First-principles data

When NaPO2F2 (#2) is calculated with hybrid DFT (HSE06), the theoretical energy gap is 7.2 eV.
We ran DFT-PBEsol on Zr3NbGa2C2 (#156) and found that its theoretical energy gap is 0.0 eV.
We ran GW (G₀W₀@HSE06) on ordered Hg0.5Cd0.5Te (#160) and found that its theoretical energy gap is 0.8 eV.
We ran HISS on Ni4CuSn2Sb (#139) and found that its theoretical energy gap is 0.0 eV.
We ran hybrid DFT (HSE06) on Ag2BeGeS4 (I-4) and found that its theoretical energy gap is 2.7 eV.
When Zr4PdZn (Cmmm) is calculated with AM05, the theoretical energy gap is 0.0 eV.
When MgAl2SiN4 (#121) is calculated with hybrid DFT (HSE06), the theoretical energy gap is 4.5 eV.
We ran HISS on Sn4CGe3 (#156) and found that its theoretical energy gap is 0.0 eV.